Calculated properties

| crystal | symmetry | case | method | remark | result |
|---|---|---|---|---|---|
| Rh5Ir6Cu | Immm | - | r2SCAN meta-GGA | - | maximum ρλ over the transport axes 9.20 ×10⁻¹⁶ Ω m² |
| bixbyite In2O3 | - | gallium–oxygen complex (Ga_In–O_i) | HSE06 hybrid DFT | shallow levels aren't counted | max. stable charge state 2 e; lowest charge at which the defect is stable 0 e |
| CrFe2Pd8 | C2/m | - | r2SCAN meta-GGA | - | net spin moment 0.42 μ_B/atom |
| Na2CuVF7 | Pnma | - | r2SCAN+U | - | cell volume per atom 12.5 Å³/atom |
| ScPt2Cu | P4/mmm | - | DFT (PBEsol) | - | power reflection coefficient at 589 nm 61.72 %; n(589 nm) 3.855; absorption index k at 589 nm 4.088; n(193 nm) 1.139; absorption index k at 193 nm 1.984 |
| MgSc2Hf(110) slab | P4/mmm | slab thickness = 4.5 Å | r2SCAN meta-GGA | - | avg. NN distance rNN 2.959 angstrom; extent of the slab's atomic coordinates along the surface normal 2.210 angstrom; minimum atomic pair distance r_min 2.921 angstrom |
| Ni3Sb2Se2 | C2/m | - | r2SCAN meta-GGA | - | colour parameter L* 78; color coordinate a* -1; b* 4; metric chroma C*ab 4 |
| Pb4CdS3Se2 | I4mm | - | DFT (PBEsol) | - | formation energy -0.53 eV/atom |
| Ga5Al3As2Sb6 | Pm | C substituting for As (next to 2 Al and 2 Ga), 1 in 4 | r2SCAN meta-GGA | - | substitution energy 2.75 eV |
| 2H-WTe2 | P63/mmc | at 600 K | r2SCAN+rVV10 | - | cubic anharmonicity of the forces at classical thermal amplitudes as a percentage of the harmonic term 18; 4ph percentage of the scattering rate of heat-carrying modes 7; percentage of κ_lat carried by phonon coherences 0.00 |
| ScTaAl | P4/nmm | - | r2SCAN meta-GGA | - | scandium 3d occupation number per atom 1.7; EF-referenced center of mass of the occupied Sc 3d partial DOS -1.31 eV; tantalum 5d occupation number per atom 4.1; EF-referenced center of mass of the occupied Ta 5d partial DOS -1.75 eV; aluminum 3p occupation number per atom 2.6; EF-referenced center of mass of the occupied Al 3p partial DOS -1.93 eV |
| BaGa2Si2(100) slab | Cmcm | slab thickness = 6.4 Å | HSE06 hybrid DFT | - | electron work function 3.68 eV |
| LaGa2 | P6/mmm | -1% strain applied along the [1-100] axis | r2SCAN meta-GGA | - | lowest optical phonon frequency at Γ (imaginary shown as negative) 59.85 cm-1 |
| Ba2FeNbO6 | P6_3/mmc | at 600 kelvin | r2SCAN+U | - | κ_lat (a axis) 1.9 W/(m·K); lattice thermal conductivity along the b axis 1.9 W/(m·K); lattice thermal conductivity κl in the c direction 1.9 W/(m·K) |
| Gd3MoO7 | P2_12_12_1 | - | r2SCAN+U | - | G 69 GPa; tensile modulus 175 GPa |
| calcium manganite (010)/monoclinic bismuth vanadate (010), fit 2 | - | - | r2SCAN+rVV10 with HSE06 band edges | - | valence band offset of CaMnO3 with respect to BiVO4 -0.270 eV; conduction band offset of CaMnO3 with respect to BiVO4 -1.50 eV |
| amorphous Sb29Te63Se8 | - | - | r2SCAN+rVV10 | a learned potential made the glass | density 5.777 g/cc; tensile modulus 20.254 GPa; mean coordination number ⟨r⟩ 2.567; mean bond length 2.864 angstrom; formation energy relative to the pure elements 0.008 eV/atom |
| BaSi6N8 | Imm2 | carbon-on-nitrogen substitution, Wyck. 4d, x/a = 0, y/b = 0.32, z/c = 0.14 | r2SCAN with HSE06 band edges | - | no-phonon line energy for electron trapping by the defect in charge state 0 2.78 eV; lattice relaxation energy for electron capture by the 0 charge state 0.67 eV; average phonon energy for electron capture in charge state 0 85 meV; lower bound on the electron–phonon coupling strength (Huang–Rhys S) for electron capture at defect charge 0 7.9; classical barrier for electron capture by multiphonon emission at a center of charge 0 1.66 eV; free-to-bound emission peak (radiative electron capture, initial q = 0) 2.11 eV |
| CsRbPbS2 | C2/m | - | r2SCAN+rVV10 | - | dNN(Pb–S) 2.56 angstrom; dNN(Rb–S) 3.18 angstrom; dNN(Cs–S) 3.37 angstrom |
| amorphous Fe62B33W5 | - | - | r2SCAN meta-GGA | a learned potential made the glass | harmonic specific heat at 100 K 0.197 J/g·K; harmonic specific heat at 150 K 0.293 J/g·K; harmonic specific heat at 200 K 0.357 J/g·K; harmonic specific heat at 250 K 0.400 J/g·K; harmonic specific heat at 300 K 0.430 J/g·K; harmonic specific heat at 400 K 0.465 J/g·K |
| BiCoSnO5 | C2/c | - | r2SCAN+U | - | energy above the hull (EAH) 133 meV atom⁻¹; density 7.26 g/cc; ΔHf (incl. SOC) -1.370 eV/atom |
| Ta5Fe6Al | Immm | - | r2SCAN meta-GGA | - | formation energy -0.10 eV/atom |
| In7RhGeO8 | F-43m | - | r2SCAN meta-GGA | - | EFG tensor eigenvalue Vzz for Rh 0.00 ×10²¹ V/m²; EFG tensor eigenvalue Vzz for Ge 0.00 ×10²¹ V/m² |
| amorphous Si–Ca–O–N (29.3 at.% Si, 13.8 at.% Ca, 26.2 at.% O and 30.8 at.% N) | - | - | r2SCAN+rVV10 | a learned potential made the glass; this method failed its lab check; its conductivities tend to be low | Allen-Feldman thermal conductivity at 300 K 0.978 W/(m·K); thermal diffusivity coefficient at 300 K 0.478 mm²/s |